compound & symmetry & functional & result \\
\hline
CsNaAc2O4 & Cmcm & DFT (r2SCAN) & unit-cell volume 657.0 Å³; number of formula units Z 4 \\
LiVF4 & Cmmm & SevenNet-l3i5 (machine-learned potential) & unit-cell volume 138.9 Å³; number of formula units Z 2 \\
Cu2TeBr6 & R-3 & r2SCAN+rVV10 & cell volume (hexagonal axes) 748.2 Å³; number of formula units Z 3; volume per atom 27.71 Å³ \\
LaPdCuSn2 & P4/nmm & r2SCAN+rVV10 & unit cell volume (10 atoms) 218.5 Å³; volume per atom 21.85 Å³ \\
Ge3Si3N8 & P31c & DFT (PBEsol) & cell volume V 318.8 Å³; number of atoms in the cell 28 \\
NbCr2B4 & Immm & MACE-MPA-0 (machine-learned potential) & cell volume V (14 atoms) 123.9 Å³ \\
KGd3S5 & C2/m & DFT (PBE) & unit cell volume (36 atoms) 1016 Å³ \\
TaNbW6 & Cmmm & DFT (r2SCAN) & unit cell volume 261.2 Å³; number of atoms in the cell 16 \\